First-principles data

| crystal | symmetry | method | result |
|---|---|---|---|
| Al2GaNP2 | Imm2 | PET-OMAD-S (machine-learned potential) | cell volume (12 atoms) 200.3 Å³ |
| Bi6Ag3Pt2Ni | R-3 | r2SCAN+rVV10 | cell volume (hexagonal axes) 845.5 Å³; number of atoms in the cell 36; volume per atom 23.49 Å³ |
| EuCo2P2 | I4/mmm | PBE | cell volume 154.5 Å³; number of formula units Z 2 |
| VNi2Pd6 | C2/m | r2SCAN | cell volume (18 atoms) 249.1 Å³ |
| PdLa2As2 | P63/mmc | r2SCAN | cell volume (10 atoms) 254.2 Å³ |
| Sn2Cu3Co3 | R3m | MACE-MPA-0 (machine-learned potential) | cell volume (hexagonal axes) 360.6 Å³; number of atoms in the cell 24 |
| HgTe | F-43m | PET-OMat-S (machine-learned potential) | cell volume (8 atoms) 296.6 Å³ |
| Zn2In2S5 | R3m | r2SCAN0 | cell volume (hexagonal axes, 27 atoms) 592.6 Å³ |